{"compound": "triclinic C14H14CdCl2N2O", "space_group": "P-1", "method": "r²SCAN+rVV10 shifted to the HSE06 gap", "589 nm refractive index along an indicatrix axis inclined at 26° to a": 1.61, "refractive index at 45° from [001] at a wavelength of 589 nm": 1.91, "real part of the refractive index at 589 nm with the electric field 38° off the b axis": 2.46}
{"compound": "trigonal Cs2RbH3", "space_group": "P-3m1", "method": "DFT (PBEsol)", "atomic volume [A^3/atom]": 24.7}
{"compound": "MgSb2O6 (001) (P4_2/mnm)/TiO2 (100) (P4_2/mnm) heterojunction, fit 2", "method": "r²SCAN+rVV10 with HSE06 band edges", "Ev(MgSb2O6) - Ev(TiO2) [eV]": -0.155, "Ec(MgSb2O6) - Ec(TiO2) [eV]": -0.258}
{"compound": "tetragonal LaPt2Si3", "space_group": "I4/mmm", "method": "r2SCAN meta-GGA", "interband ε2 at 0.5 eV": 37, "interband ε2 at 0.75 eV": 28, "interband ε2 at 1 eV": 24, "interband ε2 at 1.25 eV": 15, "interband ε2 at 1.5 eV": 12, "interband ε2 at 2 eV": 13}
{"compound": "tetragonal MgV4O9", "space_group": "P4/n", "method": "r²SCAN+U", "separation of the two highest valence bands in the VBM spin channel [eV]": 0.00}
{"compound": "orthorhombic BaMo6O10", "space_group": "Pnma", "method": "r²SCAN+U", "distance to the convex hull [meV atom⁻¹]": 171, "ρ [g/cc]": 6.72}
{"compound": "monoclinic La3MgC4", "space_group": "C2/m", "method": "r2SCAN meta-GGA", "La 5d contribution to N(EF) in states per eV per La atom": 0.66, "La 4f contribution to N(EF) in states per eV per La atom": 0.12, "C 2p contribution to N(EF) in states per eV per C atom": 0.27}
{"compound": "triclinic C10H18CaO5", "space_group": "P-1", "method": "r²SCAN+rVV10", "atomic volume [A^3/atom]": 8.5}
{"compound": "trigonal Sn3S2Se2Te2", "space_group": "P3m1", "method": "rVV10", "bulk modulus B0 [GPa]": 31}
{"compound": "orthorhombic Au3Al2", "space_group": "Pnma", "method": "r2SCAN meta-GGA", "real part of the dielectric function at 633 nm": -14, "imaginary permittivity ε″ at 633 nm": 23}
{"compound": "hexagonal Sr4Zn3F14", "space_group": "P-62m", "method": "r2SCAN meta-GGA", "hydrostatic pressure coefficient of the energy gap [meV/GPa]": 33.4, "calculated band gap volume deformation potential [eV]": -2.61, "calculated slope of the minimum direct gap vs. ln(V/V0) [eV]": -2.79, "bulk modulus of elasticity [GPa]": 78.0}
{"compound": "tetragonal Ca4AuIn3", "space_group": "P4/mmm", "method": "r2SCAN meta-GGA", "bulk modulus B0 [GPa]": 42}
{"compound": "GaN covered by a-Sr2Tb2O5", "method": "r²SCAN with hybrid band edges", "remark": "a learned potential made the glass; this method failed a lab check: barrier for electrons; 4f levels left out", "ΔEc (Sr2Tb2O5 minus GaN) [eV]": 1.31}
{"compound": "Sc2MnNi2", "space_group": "C2/m", "system": "Fe substituting for Ni, 1 in 12", "method": "DFT (PBEsol)", "DOS within ~0.4 eV of EF [states/eV per atom]": 0.961, "spin polarization ratio near the Fermi energy [%]": 0.73, "total magnetic moment per cell [Bohr magnetons]": 0.130, "max. atomic spin moment ms [Bohr magnetons]": 2.854}
{"compound": "rhombohedral ScAl(BO3)2", "space_group": "R-3", "system": "p-type carriers", "method": "HSE06 with spin–orbit coupling", "Seebeck coefficient α for a doping density of 1e+18/cm³ at 900 K [μV K⁻¹]": 868, "Seebeck coefficient α for a doping density of 1e+19/cm³ at 900 K [μV K⁻¹]": 670, "Seebeck coefficient α for a doping density of 1e+20/cm³ at 900 K [μV K⁻¹]": 472, "Seebeck coefficient α for a doping density of 1e+21/cm³ at 900 K [μV K⁻¹]": 281}
{"compound": "orthorhombic ZrNi2Ir", "space_group": "Pmmn", "method": "r2SCAN meta-GGA", "local magnetic moment on Zr [Bohr magnetons]": -0.07, "local magnetic moment on Ni [Bohr magnetons]": 0.32, "local magnetic moment on Ir [Bohr magnetons]": 0.16}
{"compound": "arsenopyrite iron arsenic sulfide", "system": "F_S, in the growth that favours it most", "method": "r²SCAN with HSE06 band edges", "formation energy with the Fermi level at midgap [eV]": 2.20}
{"compound": "hexagonal HfTiP2", "space_group": "P-6m2", "method": "r2SCAN meta-GGA", "size of the Ti NMR quadrupolar coupling CQ [MHz]": 11.9, "highest Ti NQR frequency [MHz]": 2.56}
{"compound": "In4AlSb5", "space_group": "Imm2", "method": "HSE03", "calculated bandgap energy [eV]": 0.46}
{"compound": "hexagonal KNa3Si8", "space_group": "P6/mmm", "method": "r2SCAN meta-GGA", "minimum ħω_p over polarizations [eV]": 2.33, "ratio of the two largest principal plasma energies (smaller/larger)": 1, "solar absorption efficiency of a flat surface [%]": 51, "light transmittance τv of a layer of thickness 10 nm under daylight illumination [%]": 85, "localised surface plasmon Q factor (−ε1/ε2) for 633 nm light": 0.00, "reflectance (633 nm) [%]": 39}
{"compound": "Rb2AgMg2F7", "space_group": "I4/mmm", "method": "r2SCAN meta-GGA", "distance to the convex hull [meV atom⁻¹]": 33, "atomisation energy per atom [eV atom⁻¹]": 4.27, "ρ [g/cc]": 4.44}
{"compound": "LaCu2Ag2", "space_group": "I4/mmm", "method": "r2SCAN meta-GGA", "mean net atomic charge of La from Bader analysis [e]": 1.51, "mean net atomic charge of Cu from Bader analysis [e]": -0.42, "mean net atomic charge of Ag from Bader analysis [e]": -0.34}
{"compound": "Sr2CaMgO4", "space_group": "Cmmm", "method": "DFT (PBEsol)", "formation energy per atom [eV atom⁻¹]": -2.67}
{"compound": "tetragonal Ni (nickel)", "space_group": "I4/mmm", "method": "r2SCAN meta-GGA", "closest Ni–Ni contact distance [Å]": 2.41}
{"compound": "orthorhombic Ta3Mo5", "space_group": "Cmmm", "method": "HSE06 hybrid DFT", "DOS within ~0.2 eV of EF [states/eV per atom]": 0.391}
{"compound": "ScIr6Al5", "space_group": "Immm", "method": "r2SCAN meta-GGA", "remark": "metallic, and in good metals electrons carry most of the heat", "B/G": 1.98, "longitudinal speed of sound [km s⁻¹]": 5.47, "shear sound velocity [km s⁻¹]": 3.00, "average speed of sound [km s⁻¹]": 3.35, "characteristic Debye temperature Θ [K]": 415, "theoretical minimum κL [W/m-K]": 1.1}
{"compound": "Na2Se2", "space_group": "P63/mmc", "method": "r²SCAN+rVV10", "effective mass of electrons [mₑ]": 0.37}
{"compound": "tetragonal Mn3Ge", "space_group": "I4/mmm", "system": "+1% biaxial strain in the (100) plane", "method": "r2SCAN meta-GGA", "remark": "not the ground state; without LO-TO splitting", "ω_max(Γ) [cm⁻¹]": 268}
{"compound": "Ca2LaAgF8", "space_group": "I4/mmm", "method": "r2SCAN meta-GGA", "ρ [g/cc]": 4.53, "formation energy ΔEcp relative to the most competing phases [meV atom⁻¹]": 38, "atomisation energy per atom [eV atom⁻¹]": 5.28}
{"compound": "Ta3Ru4Cu", "space_group": "Pmmm", "system": "+1% uniaxial strain along [001]", "method": "r2SCAN meta-GGA", "calculated bandgap energy [eV]": 0.00}
{"compound": "Cd3ZnS2Te2", "space_group": "P3m1", "system": "(11-20) surface, 10.7 Å film", "method": "DFT (PBEsol)", "surface electron affinity χ [eV]": 4.09}
{"compound": "CaMg2Sb2 (0001) (P-3m1) with a BiSe2 (10-1) (C2/m) overlayer", "method": "r²SCAN+rVV10", "shortest distance across the interface [Å]": 2.55}